{"compound": "ordered K0.25Rb0.75LiTe", "space_group": "#107", "system": "-0.5% biaxial strain parallel to (001)", "method": "N12", "CBM effective mass [m_0]": 0.23}